First-principles data

Q: What does r2SCAN give for AgAu2Zn (Imm2, No. 44)?
A: The absorption of a small sphere in water (400 to 700 nm) is 28 μm²/μm³ and the absorption of a small sphere in water (700 to 1350 nm) is 1.2 μm²/μm³.

Task: estimate the r2SCAN+rVV10 result for Na2CO3·10H2O (Cc, No. 9).
Answer: electrons per atom (filled shells, H 1s) 0.4, band centre from the valence band top (filled shells, H 1s) -6.77 eV, electrons per atom (filled shells, C 2p) 1.4, band centre from the valence band top (filled shells, C 2p) -5.69 eV, electrons per atom (filled shells, O 2p) 5.0 and band centre from the valence band top (filled shells, O 2p) -3.43 eV

Task: estimate the r2SCAN result for Ba2Cu3AlGe4 (P-4m2, No. 115).
Answer: mean Bader basin volume (Ba) 24.5 Å³, mean Bader basin volume (Cu) 16.3 Å³, mean Bader basin volume (Al) 10.5 Å³ and mean Bader basin volume (Ge) 24.0 Å³

Q: What does r2SCAN+rVV10 give for SrYAuTe3 (Cmcm, No. 63)?
A: The distance to the next valence band is 0.05 eV.

Q: What does r2SCAN+U give for Cu2Ta4O11 (C2/c, No. 15)?
A: The calculated band gap is 1.99 eV.

Task: estimate the r2SCAN result for ordered ZnSe0.25S0.75 (R3m, No. 160).
Answer: mean phonon frequency (Zn) 150 cm-1, mean phonon frequency (Se) 171 cm-1 and mean phonon frequency (S) 271 cm-1

Task: estimate the r2SCAN with HSE06 band edges result for substitutional Cl on the O site in Mg3WO6 (R-3, No. 148) (18f (0.02, 0.2, 0.4)) (remark: further charges may be stable).
Answer: zero phonon line (hole capture at charge 0) 3.64 eV, relaxation energy (hole capture at charge 0) 1.03 eV, mean phonon energy (hole capture at charge 0) 77 meV, lower bound on the Huang Rhys factor (hole capture at charge 0) 13.4, classical barrier to nonradiative capture (hole capture at charge 0) 1.64 eV and emission peak if radiative (hole capture at charge 0) 2.61 eV

Q: What does r2SCAN with HSE06 band edges give for an O vacancy in Na2PdP2O7 (C2/c, No. 15) (at (0.11, 0.22, 0.01), Wyckoff 8f, defect E_form minimized over allowed chemical potentials) (remark: further charges may be stable)?
A: The formation energy with Fermi level in mid gap is 1.96 eV.

Q: What does HSE06 give for the (01-12) surface of SrCaF4 (R-3m) (ending in 2 F over SrCa, from the bulk band edges)?
A: The surface electron affinity is 0.26 eV.

Task: estimate the r2SCAN result for Cu6GeWS8 (F-43m, No. 216).
Answer: density 4.91 g/cm³, energy above competing phases 5 meV/atom and cohesive energy 4.16 eV/atom
In experiments on Cu6GeWS8 (catamarcaite, hexagonal, P63mc), the density is 4.892 g/cm³ (calculated from X-ray cell).

Q: What does r2SCAN with HSE06 band edges give for K in an interstitial position in monoclinic HfO2 (P21/c, No. 14) (remark: further charges may be stable)?
A: The zero phonon line (hole capture at charge 0) is 4.90 eV, the relaxation energy (hole capture at charge 0) is 0.61 eV, the mean phonon energy (hole capture at charge 0) is 68 meV, the lower bound on the Huang Rhys factor (hole capture at charge 0) is 8.9, the classical barrier to nonradiative capture (hole capture at charge 0) is 7.59 eV and the emission peak if radiative (hole capture at charge 0) is 4.29 eV.

Task: estimate the HSEsol+SOC result for Ta2AuAl (Cmm2, No. 35) (keeping the Ta2AuZn lattice).
Answer: density of states within about 0.2 eV of the Fermi level 0.344 states/eV per atom and mean Fermi velocity 5.388 10⁵ m/s

Task: estimate the r2SCAN result for SrMg2Pt2 (I4/mmm, No. 139).
Answer: states at the Fermi level per eV per atom of its element (Sr 4d) 0.34 and states at the Fermi level per eV per atom of its element (Pt 5d) 0.19

Q: What does r2SCAN+rVV10 give for amorphous Sn71W16Mg13 oxide (remark: a learned potential made the glass)?
A: The Cahill-Pohl minimum thermal conductivity at 300 K is 0.91 W/(m K), the Cahill-Pohl minimum thermal conductivity at high temperature is 1.0 W/(m K), the longitudinal speed of sound is 4.87 km/s and the transverse speed of sound is 2.59 km/s.

Q: What does r2SCAN+U give for NaTiSi2O6 (P-1, No. 2)?
A: The formation energy is -3.05 eV/atom.

Q: What does SevenNet-l3i5 (machine-learned potential) give for Hf2CrMn (Fm-3m, No. 225)?
A: The formation energy is 0.00 eV/atom.

Task: estimate the r2SCAN result for Ba2TaVS6 (C2/m, No. 12).
Answer: hole mass (along b) 1.7 m_e, hole mass (at 14° from the normal to the bc plane) 1.9 m_e and hole mass (at 14° from c) 2.7 m_e

Q: What does HSE06 give for MnZnAl2Sb2Te2 (R3m, No. 160)?
A: The calculated band gap is 1.86 eV.

Task: estimate the HSE06 result for substitutional Mg on the In site (site 1 of 3) in In3Ga3B2As8 (Pm, No. 6) (1 out of 6) (remark: doubtful: it includes the strain energy of another functional's geometry).
Answer: substitution energy -0.04 eV

Q: What does r2SCAN with independent particles and HSE06's gap give for YAlCO (R-3m)?
A: The spread of the onset of absorption between polarisations is 0.10 eV, the electronic permittivity by independent particles is 6.84, the limiting solar efficiency of a film 500 nm thick is 10.2 % and the absorption coefficient at 589 nm is 0.00 per μm.

Q: What does r2SCAN+rVV10 give for C13H18N8 (P-1, No. 2)?
A: The electron mass (at 12° from a) is 1.4 m_e, the electron mass (at 6° from b) is 3.8 m_e and the electron mass (at 5° from the normal to the ab plane) is 24 m_e.

Task: estimate the rVV10 result for Hf2TaWS8 (P3m1, No. 156).
Answer: formation energy -1.24 eV/atom

Task: estimate the r2SCAN+rVV10 result for Ba3GaAs3 (Pnma, No. 62).
Answer: hole mass (along c) 0.92 m_e, hole mass (along a) 1.4 m_e and hole mass (along b) 4.3 m_e

Task: estimate the r2SCAN result for Sc2RhAl3 (P63/mmc, No. 194).
Answer: permittivity at 633 nm (ε1) -2.5 and permittivity at 633 nm (ε2) 22

Task: estimate the r2SCAN result for the (1 0 0) surface of rock-salt ScP (terminated by ScP over ScP).
Answer: tensile surface stress averaged over directions 1.8 N/m

Task: estimate the r2SCAN result for Ca3MnN4 (Pnma, No. 62).
Answer: volume 13.4 Å³/atom

Task: estimate the r2SCAN+rVV10 result for the (1 1 0) surface of CdZn2I6 (Pc, No. 7).
Answer: surface energy 0.15 J/m2

Q: What does r2SCAN+rVV10 give for the (1 0 3) surface of Cs4Mg3Cd3Te8 (I222, No. 23)?
A: The surface energy is 0.41 J/m2.

Task: estimate the TPSS result for a neutral Sn vacancy (site 5 of 5) in Au6AgSn5 (Pm, No. 6) (pure-element reservoirs, 24-atom supercell) (remark: doubtful: it includes the strain energy of another functional's geometry).
Answer: formation energy 1.53 eV

Q: What does r2SCAN+rVV10 give for CsPd2Cl5 (Pnma)?
A: The field gradient Vzz (Cs) is 5.88 ×10²¹ V/m², the field gradient's asymmetry (Cs) is 0.85, the quadrupole coupling size (Cs) is 0.488 MHz and the highest NQR line (Cs) is 0.096 MHz.

Q: What does r2SCAN+U shifted to the HSE06 gap give for Mg3Cr2Si3O12 garnet?
A: The onset of direct absorption at 10 per μm is 6.92 eV, the direct absorption at 589 nm is 0.00 per μm and the efficiency of an ideal solar cell 0.5 μm thick by direct absorption is 0.0 %.

Q: What does r2SCAN+rVV10 give for amorphous Al60B40 oxide (remark: a learned potential made the glass)?
A: The Cahill-Pohl minimum thermal conductivity at 300 K is 1.3 W/(m K), the Cahill-Pohl minimum thermal conductivity at high temperature is 1.7 W/(m K), the longitudinal speed of sound is 6.98 km/s and the transverse speed of sound is 3.93 km/s.